First-principles data

PBEsol predicts that ZrRu2Sn (Fm-3m) (remark: without LO-TO splitting) has a highest phonon wavenumber at q = 0 (without LO–TO splitting) of 213 cm⁻¹.

r2SCAN gives intermetallic Zr5RuCu4 (P4/mmm) an orbital-resolved DOS at E_F for Zr 4d (eV⁻¹ per Zr atom) of 0.76, an orbital-resolved DOS at E_F for Ru 4d (eV⁻¹ per Ru atom) of 0.33 and an orbital-resolved DOS at E_F for Cu 3d (eV⁻¹ per Cu atom) of 0.12.

r2SCAN+rVV10 shifted to the HSE06 gap predicts that (NH4)2PO2NH2S (P-1) has a direct-transition absorption onset at α = 1 × 10⁴ cm⁻¹ of 5.75 eV, a theoretical excess of the optical onset over the energy gap of 0.40 eV, a direct-transition absorption onset at α = 10 × 10⁴ cm⁻¹ of 6.73 eV, a 589 nm absorption coefficient due to k-conserving transitions of 0.00 per μm and an ideal PCE at 0.5 μm absorber thickness (direct transitions only) of 0.0 %.

r2SCAN + spin-orbit coupling predicts that p-type conduction in CdSe (cadmium selenide) (P63mc) (remark: The undoped crystal's own electrons and holes change the coefficient by 10 μV/K or more up to 10¹⁸ per cm³ at 900 K, and the second set's often at heavier doping and lower temperature too. Those values hang on the gap, and on giving electrons and holes the same relaxation time. r2SCAN usually makes a gap too narrow. HSE06 gives these bands a gap of 1.43 eV) has a thermopower at 600 K for a doping level of 1e+18 cm⁻³ of 602 uV/K, a thermopower at 600 K for a doping level of 1e+19 cm⁻³ of 404 uV/K, a thermopower at 600 K for a doping level of 1e+20 cm⁻³ of 213 uV/K and a thermopower at 600 K for a doping level of 1e+21 cm⁻³ of 77 uV/K.

HSE06 + spin-orbit coupling predicts that electron carriers in ordered Sr0.75Ca0.25Te (Cmmm) has a thermopower at 300 K for a doping level of 1e+18 cm⁻³ of -478 uV/K, a thermopower at 300 K for a doping level of 1e+19 cm⁻³ of -283 uV/K, a thermopower at 300 K for a doping level of 1e+20 cm⁻³ of -112 uV/K and a thermopower at 300 K for a doping level of 1e+21 cm⁻³ of -28 uV/K.

r2SCAN predicts that Y6SiSe3S2 (C2/m) has a shear modulus G of 51.2 GPa, a Young's modulus (Y) of 127 GPa, a transverse contraction ratio of 0.24, a density ρ of 5.12 g/cm^3, a B of 82.6 GPa and a universal elastic anisotropy (A_U) of 0.97.

HSE06 predicts that intermetallic Ni3InSn2 (P6/mmm) (+3% (0001) biaxial strain, out-of-plane dimension fixed) (remark: without LO-TO splitting) has a highest phonon wavenumber at q = 0 (without LO–TO splitting) of 231 cm⁻¹.

r2SCAN gives ZnBeSe2 (zinc beryllium selenide) (Cm) a clamped-ion dielectric permittivity ε(∞) of 5.93, an ε_ion of 2.57, a refractive index of 2.44, a linear birefringence of 0.041, a sub-bandgap reflectance of 0.175 and an electronic polarizability of 11.8 Å³ per formula unit.